| crystal | space group | functional | result |
|---|---|---|---|
| Zr2B | Cmcm | r2SCAN meta-GGA | elastic constant (C44) 85.5 GPa; elastic constant (C55) 89.6 GPa; elastic constant (C66) 87.1 GPa |
| monoclinic hafnium titanium palladium phosphide (Hf2TiPd4P4) | #6 | r2SCAN meta-GGA | elastic constant (C46) -0.5 GPa |
| triclinic intermetallic FeCo3 | #2 | r2SCAN meta-GGA | elastic constant (C45) 16.8 GPa; elastic constant (C46) -10.1 GPa; elastic constant (C56) -9.1 GPa |
| tetragonal intermetallic Ho5Ni2Bi | #140 | r2SCAN meta-GGA | elastic constant (C11) 89.0 GPa; elastic constant (C12) 58.3 GPa; elastic constant (C13) 54.7 GPa; elastic constant (C33) 76.2 GPa; elastic constant (C44) 36.0 GPa; elastic constant (C66) 22.0 GPa |